Pd<sub>6</sub>ZnAs [P4/mmm] | r²SCAN | energy above hull: 101 meV/atom | cohesive energy: 3.90 eV/atom | states at Fermi level: 0.68 per eV per atom | unenhanced Sommerfeld coefficient: 12.80 mJ/(mol K²) | density: 10.94 g/cm³